Simulation summary

## BeS2Zn (Pmc21)
PET-OMAD-S (machine-learned potential) results
lowest optical phonon at the zone centre (negative if imaginary): 79.02 cm⁻¹

## AlLuO3 (Imma)
r2SCAN results
electron density of states mass: 0.72 m_e
effective density of conduction states at 300 K: 1.5e+19 per cm³
distance to the next conduction band: 1.30 eV
hole mass: 1.9 m_e
hole density of states mass: 3.4 m_e
effective density of valence states at 300 K: 1.6e+20 per cm³

## TlIn4I5 (Immm)
HSE06 results
computed smallest direct gap: 1.968 eV

## InTe (P-6m2), 600 K
r²SCAN+rVV10 results
median speed (heat carriers along the best direction): 1.2 km/s
median lifetime (heat carriers along the best direction): 21 ps

## quartz-type BO4P (P3121), 600 K
r2SCAN results
frequency below which heat is carried in 100 nm grains (50%): 141 cm-1
frequency below which heat is carried in 100 nm grains (90%): 403 cm-1

## ZnSiSb2 (I-42d), at 300 K
r²SCAN+rVV10 results
cubic forces at classical thermal displacements percent of harmonic: 17
four phonon percent of heat carrying phonons scattering: 15
tunnelling percent of conductivity: 1

## zinc-blende GeSi, germanium vacancy adjacent to boron at the germanium position (V_Ge–B_Ge), atomically ordered alloy
HSE06 results
remark: B_Ge–v_Ge(0) can rearrange into a lower defect; shallow levels aren't counted
highest stable charge: 0 e

## CoIr3Ru3 (Cm), parallel spin alignment
PBEsol results
lattice constant a: 4.626 Å
lattice constant b: 2.671 Å
lattice constant c: 15.16 Å
density: 16.73 g/cm³
mean distance to the nearest neighbour: 2.619 Å

## BaCuIO6 (P312)
r2SCAN results
energy above hull: 0.0 meV/atom
cohesive energy: 3.87 eV/atom
density: 5.27 g/cm³
formation energy with spin-orbit coupling: -1.167 eV/atom

## TiO2 (112) [I41/amd] covered by TiAl3 (001)
r²SCAN+rVV10 results
shortest distance across: 1.86 Å
interface dipole: -1.11 eV

## Au (100) covered by Ti2N (111)
r²SCAN+rVV10 results
work of separation: 3.75 J/m²
shortest distance across: 2.42 Å
contact potential: -0.887 eV

## BiOF (001) covered by tetragonal PbTiO3 (210)
r²SCAN+rVV10 results
work of separation: 1.07 J/m²
shortest distance across: 2.03 Å
interface dipole: 0.598 eV